Simulation summary

## Sr2PtIrN2 [Pmmm]
r²SCAN results
C44: 37.2 GPa
C55: 32.8 GPa
C66: 27.0 GPa

## BaSr4Ni [C2/c]
r²SCAN results
C44: 9.9 GPa
C55: 11.0 GPa
C66: 7.5 GPa
C15: -0.3 GPa
C25: 2.3 GPa
C35: -2.0 GPa